First-principles data

Within WC, ordered InP$_{0.8}$Sb$_{0.2}$ (R3m) (remark: doubtful: it includes the strain energy of another functional's geometry) is found to have an energy of formation of -0.1 eV per atom.
Within r²SCAN, IKO$_{6}$Sb$_{4}$ (P6/mmm) is found to have an electron density of states mass of 1.3 m_e, an effective density of conduction states at 300 K of 3.5e+19 per cm³, a distance to the next conduction band of 0.00 eV, a hole mass of 0.89 m_e, a hole density of states mass of 2.2 m_e and an effective density of valence states at 300 K of 8.3e+19 per cm³.
BC$_{4}$NaO$_{8}$ (Cmcm) (at 300 K) was studied in r²SCAN, where its lattice thermal conductivity within one 100 nm grain (b) equals 1.9 W/(m K).
A (001) slab of Cu$_{4}$MnSe$_{4}$ (I-42m) (16.7 Å film) was studied in GGA-PBEsol, where its density of states within about 0.2 eV of the Fermi level equals 0.399 states/eV per atom, its spin polarisation near the Fermi level equals 94.21 % and its largest spin moment on one atom equals 3.206 μB.